DFT results

* Pb2IBr2Cl [Pmc21]: r2SCAN+rVV10 E_form -1.07 eV atom⁻¹
* BeRb₂O₂ [P2₁/c, no. 14]: DFT (r2SCAN) E_form -1.93 eV atom⁻¹